DFT results

When free carriers (electrons) in Ca2P2S6 (space group P2_1/c, No. 14) is calculated with HSE06 with spin–orbit coupling, the highest power factor over relaxation time (300 K) is 15 ×10¹⁰ W/(m K² s), the highest power factor over relaxation time (600 K) is 27 ×10¹⁰ W/(m K² s) and the highest power factor over relaxation time (900 K) is 32 ×10¹⁰ W/(m K² s).
We ran HSE06 with spin–orbit coupling on positive charge carriers (holes) in ammonium trifluoroberyllate (NH4BeF3) (space group P2_1/c, No. 14) (remark: The holes are so heavy that they may hop rather than move in bands, which the calculation assumes) and found that its highest power factor over relaxation time (300 K) is 7.9 ×10¹⁰ W/(m K² s), its highest power factor over relaxation time (600 K) is 7.5 ×10¹⁰ W/(m K² s) and its highest power factor over relaxation time (900 K) is 6.9 ×10¹⁰ W/(m K² s).
When positive charge carriers (holes) in stannite Cu2HgSnSe4 is calculated with r²SCAN with spin–orbit coupling (remark: The undoped crystal's own electrons and holes change the coefficient by 10 μV/K or more up to 10¹⁹ per cm³ at 300 K, up to 10²⁰ at 600 K and up to 10²⁰ at 900 K, and the second set's often at heavier doping and lower temperature too. Those values, of which some even have their sign reversed, hang on the gap, and on giving electrons and holes the same relaxation time. r2SCAN can close a real gap), the highest power factor over relaxation time (with a coefficient of at least 100 microvolt per K, 300 K) is 12 ×10¹⁰ W/(m K² s).
We ran HSE06 with spin–orbit coupling on free carriers (electrons) in Pb2WO5 (space group C2/m, No. 12) and found that its highest power factor over relaxation time (300 K) is 6.2 ×10¹⁰ W/(m K² s), its highest power factor over relaxation time (600 K) is 14 ×10¹⁰ W/(m K² s) and its highest power factor over relaxation time (900 K) is 19 ×10¹⁰ W/(m K² s).
We ran HSE06 with spin–orbit coupling on holes in LaAgZnAs2 (space group P3m1) and found that its highest power factor over relaxation time (with a coefficient of at least 100 microvolt per K, 300 K) is 3.3 ×10¹⁰ W/(m K² s), its highest power factor over relaxation time (with a coefficient of at least 100 microvolt per K, 600 K) is 21 ×10¹⁰ W/(m K² s) and its highest power factor over relaxation time (with a coefficient of at least 100 microvolt per K, 900 K) is 55 ×10¹⁰ W/(m K² s).
We ran r²SCAN with spin–orbit coupling on free carriers (electrons) in BaLa2In2S7 (space group Pbam, No. 55) and found that its highest power factor over relaxation time (600 K) is 9.2 ×10¹⁰ W/(m K² s) and its highest power factor over relaxation time (900 K) is 16 ×10¹⁰ W/(m K² s).
When positive charge carriers (holes) in AsSe2 (space group C2/m, No. 12) is calculated with r²SCAN with spin–orbit coupling (remark: The undoped crystal's own electrons and holes change the coefficient by 10 μV/K or more up to 10¹⁹ per cm³ at 900 K, and the second set's often at heavier doping and lower temperature too. Those values hang on the gap, and on giving electrons and holes the same relaxation time. r2SCAN usually makes a gap too narrow. HSE06 gives these bands a gap of 1.06 eV), the highest power factor over relaxation time (with a coefficient of at least 100 microvolt per K, 600 K) is 26 ×10¹⁰ W/(m K² s).
We ran HSE06 with spin–orbit coupling on free carriers (electrons) in silver zinc tin sulfide (Ag2ZnSnS4) (space group I-42m, No. 121) and found that its highest power factor over relaxation time (300 K) is 1.7 ×10¹⁰ W/(m K² s), its highest power factor over relaxation time (600 K) is 4.6 ×10¹⁰ W/(m K² s) and its highest power factor over relaxation time (900 K) is 8.3 ×10¹⁰ W/(m K² s).
We ran r²SCAN with spin–orbit coupling on free carriers (electrons) in BaAlSiH (space group P3m1, No. 156) (remark: The undoped crystal's own electrons and holes change the coefficient by 10 μV/K or more up to 10¹⁸ per cm³ at 900 K, and the second set's often at heavier doping and lower temperature too. Those values hang on the gap, and on giving electrons and holes the same relaxation time. r2SCAN usually makes a gap too narrow. HSE06 gives these bands a gap of 1.18 eV) and found that its highest power factor over relaxation time (300 K) is 18 ×10¹⁰ W/(m K² s), its highest power factor over relaxation time (600 K) is 42 ×10¹⁰ W/(m K² s) and its highest power factor over relaxation time (900 K) is 70 ×10¹⁰ W/(m K² s).
We ran r²SCAN with spin–orbit coupling on free carriers (electrons) in ordered Zr0.5Ti0.5O2 (space group P2/c, No. 13) and found that its highest power factor over relaxation time (300 K) is 15 ×10¹⁰ W/(m K² s), its highest power factor over relaxation time (600 K) is 30 ×10¹⁰ W/(m K² s) and its highest power factor over relaxation time (900 K) is 33 ×10¹⁰ W/(m K² s).
We ran HSE06 with spin–orbit coupling on positive charge carriers (holes) in WSiO5 (space group C2/c, No. 15) and found that its highest power factor over relaxation time (300 K) is 17 ×10¹⁰ W/(m K² s), its highest power factor over relaxation time (600 K) is 30 ×10¹⁰ W/(m K² s) and its highest power factor over relaxation time (900 K) is 35 ×10¹⁰ W/(m K² s).
We ran r²SCAN with spin–orbit coupling on free carriers (electrons) in Cs2PtC2 (space group P-3m1, No. 164) (remark: The undoped crystal's own electrons and holes change the coefficient by 10 μV/K or more up to 10¹⁸ per cm³ at 900 K, and the second set's often at heavier doping and lower temperature too. Those values hang on the gap, and on giving electrons and holes the same relaxation time. r2SCAN usually makes a gap too narrow. HSE06 gives these bands a gap of 1.53 eV) and found that its highest power factor over relaxation time (with a coefficient of at least 100 microvolt per K, 300 K) is 4.8 ×10¹⁰ W/(m K² s).
When free carriers (electrons) in lanthanum vanadate (LaVO4) (space group P4/nbm, No. 125) is calculated with HSE06 with spin–orbit coupling, the highest power factor over relaxation time (300 K) is 6.7 ×10¹⁰ W/(m K² s), the highest power factor over relaxation time (600 K) is 20 ×10¹⁰ W/(m K² s) and the highest power factor over relaxation time (900 K) is 31 ×10¹⁰ W/(m K² s).
We ran HSE06 with spin–orbit coupling on electrons in ZnBe2S3 (space group Fdd2) and found that its highest power factor over relaxation time (with a coefficient of at least 100 microvolt per K, 300 K) is 6.9 ×10¹⁰ W/(m K² s).
When positive charge carriers (holes) in barium molybdate (BaMoO4) (space group P2_1/m, No. 11) is calculated with r²SCAN with spin–orbit coupling, the highest power factor over relaxation time (300 K) is 19 ×10¹⁰ W/(m K² s), the highest power factor over relaxation time (600 K) is 31 ×10¹⁰ W/(m K² s) and the highest power factor over relaxation time (900 K) is 35 ×10¹⁰ W/(m K² s).
We ran HSE06 with spin–orbit coupling on free carriers (electrons) in Pb3Mg3(TeO6)(PO4)2 (space group P321, No. 150) and found that its highest power factor over relaxation time (300 K) is 3.1 ×10¹⁰ W/(m K² s), its highest power factor over relaxation time (600 K) is 8.3 ×10¹⁰ W/(m K² s) and its highest power factor over relaxation time (900 K) is 14 ×10¹⁰ W/(m K² s).